compound	space group	functional	remark	result
La₂Ni₄Zn₅	Fmmm	DFT (r2SCAN)	-	hyperbolic spectral bandwidth Δ(ħω) 0.00 eV; mean ε2 over 800–2500 nm (interband only, no Drude term) 41
CaCo₄(TeO₃)₄Cl₂	C2/c	r2SCAN+U+rVV10	-	in-plane hole effective mass 9.0 m_0; valence band DOS mass 4.8 m_0; hole effective density of states (Nv) at 300 K 2.7e+20 cm⁻³; separation of the two highest valence bands in the VBM spin channel 0.00 eV; magnitude of the VBM offset between spin channels 0.10 eV
WAs	I4₁md	DFT (r2SCAN)	-	DOS within ~0.2 eV of E_F 0.591 states/eV per atom; avg. Fermi velocity v_F 4.289 10⁵ m/s
ordered Ga₀.₂₅Al₀.₇₅P	P4̄3m	PBEsol, with the gap widened to HSE06's	-	electronic dielectric constant with a scissor shift to the HSE06 band gap 7.8; static relative permittivity ε_r with the bandgap opened to match HSE06 10.0
C₂H₉N₅O₇	P1̄	r2SCAN+rVV10	-	hole effective mass at 35° from [111] 1.7 m_0; hole effective mass at 24° from [11̄1̄] 2.1 m_0; hole effective mass at 21° from [011̄] 27 m_0
amorphous Al66Li34 oxide	-	DFT (r2SCAN)	a learned potential made the glass	dielectric constant κ (static) 8.065
MnPdAs₂	Pmn2₁	DFT (r2SCAN)	-	3d-projected local density of states at the Fermi level per eV per manganese atom 0.38; 4d-projected local density of states at the Fermi level per eV per palladium atom 0.34; 4s-projected local density of states at the Fermi level per eV per arsenic atom 0.049; 4p-projected local density of states at the Fermi level per eV per arsenic atom 0.43
Ti₅Pt₃	Cmmm	DFT (PBEsol)	-	V/N 15.4 Å³/atom